Calculated properties

According to r2SCAN, cubic LiRuIrSi (space group #216) has an energy above hull of 30 meV/atom, a cohesive energy of 5.47 eV/atom, a states at Fermi level of 0.70 per eV per atom, an unenhanced Sommerfeld coefficient of 6.60 mJ/(mol K²), a density of 11.39 g/cm³ and a formation energy with spin-orbit coupling of -0.546 eV/atom.
According to r2SCAN, orthorhombic SrCa4Mg (space group #51) has an energy above hull of 45 meV/atom, a cohesive energy of 1.96 eV/atom, a states at Fermi level of 0.98 per eV per atom, an unenhanced Sommerfeld coefficient of 13.92 mJ/(mol K²) and a density of 1.78 g/cm³.
According to r2SCAN, cubic Ce4Rh12Si (space group #229) has an energy above hull of 0.0 meV/atom, a cohesive energy of 5.80 eV/atom, a states at Fermi level of 0.94 per eV per atom, an unenhanced Sommerfeld coefficient of 37.7 mJ/(mol K²) and a density of 10.81 g/cm³.
At the r2SCAN level, hexagonal La2Si (space group #189) shows an energy above hull of 6 meV/atom, a cohesive energy of 4.77 eV/atom, a states at Fermi level of 0.84 per eV per atom, an unenhanced Sommerfeld coefficient of 5.91 mJ/(mol K²) and a density of 5.75 g/cm³.
According to r2SCAN, orthorhombic BaCa4Mg2 (space group #65) has an energy above hull of 94 meV/atom, a cohesive energy of 1.93 eV/atom, a states at Fermi level of 1.11 per eV per atom, an unenhanced Sommerfeld coefficient of 18.27 mJ/(mol K²) and a density of 1.95 g/cm³.
At the r2SCAN level, orthorhombic Sc6Ni5Ge (space group #65) shows an energy above hull of 57 meV/atom, a cohesive energy of 4.79 eV/atom, a states at Fermi level of 0.68 per eV per atom, an unenhanced Sommerfeld coefficient of 19.1 mJ/(mol K²) and a density of 5.46 g/cm³.
At the r2SCAN level, tetragonal La2NiCu3As4 (space group #115) shows an energy above hull of 63 meV/atom, a cohesive energy of 4.34 eV/atom, a states at Fermi level of 0.28 per eV per atom, an unenhanced Sommerfeld coefficient of 6.6 mJ/(mol K²) and a density of 7.62 g/cm³.
At the r2SCAN level, hexagonal Y3RhIr2Sn3 (space group #189) shows an energy above hull of 0.0 meV/atom, a cohesive energy of 5.58 eV/atom, a states at Fermi level of 0.50 per eV per atom, an unenhanced Sommerfeld coefficient of 10.62 mJ/(mol K²), a density of 9.77 g/cm³ and a formation energy with spin-orbit coupling of -0.922 eV/atom.
According to r2SCAN, LaSbP2 (space group Cm) has an energy above hull of 86 meV/atom, a cohesive energy of 4.18 eV/atom, a states at Fermi level of 0.01 per eV per atom, an unenhanced Sommerfeld coefficient of 0.08 mJ/(mol K²), a density of 5.41 g/cm³ and a formation energy with spin-orbit coupling of -0.868 eV/atom.
According to r2SCAN, monoclinic Y5HfN6 (space group #12) has an energy above hull of 0.0 meV/atom, a cohesive energy of 6.62 eV/atom, a states at Fermi level of 0.12 per eV per atom, an unenhanced Sommerfeld coefficient of 3.5 mJ/(mol K²), a density of 6.99 g/cm³ and a formation energy with spin-orbit coupling of -1.979 eV/atom.
According to r2SCAN, C14 HfAl2 (space group P63/mmc) has an energy above hull of 0.0 meV/atom, a cohesive energy of 5.03 eV/atom, a states at Fermi level of 0.28 per eV per atom, an unenhanced Sommerfeld coefficient of 2.01 mJ/(mol K²), a density of 7.53 g/cm³ and a formation energy with spin-orbit coupling of -0.513 eV/atom. In the lab, it shows a density of 7.532 g/cm³ (X-ray).
At the r2SCAN level, La7Bi (space group Fm-3m) shows an energy above hull of 66 meV/atom, a cohesive energy of 4.00 eV/atom, a states at Fermi level of 0.98 per eV per atom, an unenhanced Sommerfeld coefficient of 18.56 mJ/(mol K²), a density of 7.18 g/cm³ and a formation energy with spin-orbit coupling of -0.265 eV/atom.
According to r²SCAN+rVV10, orthorhombic La2AuAs (space group #63) has an energy above hull of 44 meV/atom, a cohesive energy of 5.14 eV/atom, a states at Fermi level of 0.59 per eV per atom, an unenhanced Sommerfeld coefficient of 5.56 mJ/(mol K²), a density of 7.99 g/cm³ and a formation energy with spin-orbit coupling of -1.323 eV/atom.
At the r2SCAN level, Hf2CrIr (space group P4/mmm) shows an energy above hull of 121 meV/atom, a cohesive energy of 6.32 eV/atom, a states at Fermi level of 0.60 per eV per atom, an unenhanced Sommerfeld coefficient of 5.68 mJ/(mol K²), a density of 14.71 g/cm³ and a formation energy with spin-orbit coupling of -0.500 eV/atom.
At the r2SCAN level, Ti5Ta5Si6 (space group Amm2) shows an energy above hull of 34 meV/atom, a cohesive energy of 6.40 eV/atom, a states at Fermi level of 0.70 per eV per atom, an unenhanced Sommerfeld coefficient of 26.6 mJ/(mol K²), a density of 8.88 g/cm³ and a formation energy with spin-orbit coupling of -0.708 eV/atom.
At the r2SCAN level, BaAu2Ga (space group Pnma) shows an energy above hull of 66 meV/atom, a cohesive energy of 3.56 eV/atom, a states at Fermi level of 0.26 per eV per atom, an unenhanced Sommerfeld coefficient of 2.48 mJ/(mol K²), a density of 10.25 g/cm³ and a formation energy with spin-orbit coupling of -0.632 eV/atom.
At the r2SCAN level, tetragonal BaPt3Ga4 (space group #123) shows an energy above hull of 47 meV/atom, a cohesive energy of 4.57 eV/atom, a states at Fermi level of 0.43 per eV per atom, an unenhanced Sommerfeld coefficient of 8.16 mJ/(mol K²), a density of 10.46 g/cm³ and a formation energy with spin-orbit coupling of -0.740 eV/atom.
According to r2SCAN, hexagonal La4Zn3Si5 (space group #187) has an energy above hull of 19 meV/atom, a cohesive energy of 4.37 eV/atom, a states at Fermi level of 0.50 per eV per atom, an unenhanced Sommerfeld coefficient of 14.2 mJ/(mol K²) and a density of 5.55 g/cm³.
At the r2SCAN level, orthorhombic Sr3Ag9Ga2 (space group #71) shows an energy above hull of 74 meV/atom, a cohesive energy of 2.84 eV/atom, a states at Fermi level of 0.40 per eV per atom, an unenhanced Sommerfeld coefficient of 13.2 mJ/(mol K²) and a density of 7.26 g/cm³.
According to r2SCAN, hexagonal CaMg14Hf (space group #187) has an energy above hull of 88 meV/atom, a cohesive energy of 1.96 eV/atom, a states at Fermi level of 0.51 per eV per atom, an unenhanced Sommerfeld coefficient of 19.2 mJ/(mol K²), a density of 2.47 g/cm³ and a formation energy with spin-orbit coupling of 0.062 eV/atom.
At the r2SCAN level, orthorhombic CrNiAl12 (space group #38) shows an energy above hull of 56 meV/atom, a cohesive energy of 3.78 eV/atom, a states at Fermi level of 0.30 per eV per atom, an unenhanced Sommerfeld coefficient of 9.8 mJ/(mol K²) and a density of 3.41 g/cm³.
According to r2SCAN, cubic TiAl28 (space group #217) has an energy above hull of 90 meV/atom, a cohesive energy of 3.60 eV/atom, a states at Fermi level of 0.49 per eV per atom, an unenhanced Sommerfeld coefficient of 33.6 mJ/(mol K²) and a density of 2.83 g/cm³.
According to r²SCAN+rVV10, hexagonal Ba2AgAuSb2 (space group #187) has an energy above hull of 1 meV/atom, a cohesive energy of 3.83 eV/atom, a states at Fermi level of 0.014 per eV per atom, an unenhanced Sommerfeld coefficient of 0.18 mJ/(mol K²), a density of 7.38 g/cm³ and a formation energy with spin-orbit coupling of -0.993 eV/atom.
At the r2SCAN level, tetragonal Co2PdGa3 (space group #123) shows an energy above hull of 41 meV/atom, a cohesive energy of 3.98 eV/atom, a states at Fermi level of 0.35 per eV per atom, an unenhanced Sommerfeld coefficient of 4.98 mJ/(mol K²) and a density of 9.49 g/cm³.
At the r2SCAN level, Nb2Ni12P7 (space group P-6) shows an energy above hull of 0.0 meV/atom, a cohesive energy of 5.05 eV/atom, a states at Fermi level of 0.24 per eV per atom, an unenhanced Sommerfeld coefficient of 11.8 mJ/(mol K²) and a density of 7.66 g/cm³.
According to r2SCAN, orthorhombic Sc2Cu3 (space group #64) has an energy above hull of 63 meV/atom, a cohesive energy of 4.14 eV/atom, a states at Fermi level of 0.90 per eV per atom, an unenhanced Sommerfeld coefficient of 10.65 mJ/(mol K²) and a density of 5.72 g/cm³.
According to r2SCAN, cubic Ba2ZnIn (space group #225) has an energy above hull of 55 meV/atom, a cohesive energy of 2.33 eV/atom, a states at Fermi level of 0.81 per eV per atom, an unenhanced Sommerfeld coefficient of 7.68 mJ/(mol K²) and a density of 5.15 g/cm³.
At the r2SCAN level, tetragonal ScAu2Al2 (space group #129) shows an energy above hull of 82 meV/atom, a cohesive energy of 4.23 eV/atom, a states at Fermi level of 0.46 per eV per atom, an unenhanced Sommerfeld coefficient of 5.50 mJ/(mol K²), a density of 8.83 g/cm³ and a formation energy with spin-orbit coupling of -0.650 eV/atom.
According to r2SCAN, monoclinic Zn11InGa (space group #12) has an energy above hull of 91 meV/atom, a cohesive energy of 1.56 eV/atom, a states at Fermi level of 0.27 per eV per atom, an unenhanced Sommerfeld coefficient of 8.2 mJ/(mol K²) and a density of 7.11 g/cm³.
According to r2SCAN, tetragonal Ba2LaB18 (space group #123) has an energy above hull of 0.0 meV/atom, a cohesive energy of 6.24 eV/atom, a states at Fermi level of 0.06 per eV per atom, an unenhanced Sommerfeld coefficient of 2.9 mJ/(mol K²) and a density of 4.47 g/cm³.
According to r²SCAN+rVV10, monoclinic La4GaAsSe2 (space group #10) has an energy above hull of 59 meV/atom, a cohesive energy of 5.30 eV/atom, a states at Fermi level of 0.29 per eV per atom, an unenhanced Sommerfeld coefficient of 5.44 mJ/(mol K²) and a density of 6.07 g/cm³.
At the r2SCAN level, orthorhombic MnRh6In5 (space group #65) shows an energy above hull of 0.0 meV/atom, a cohesive energy of 4.52 eV/atom, a states at Fermi level of 0.23 per eV per atom, an unenhanced Sommerfeld coefficient of 6.6 mJ/(mol K²) and a density of 10.74 g/cm³.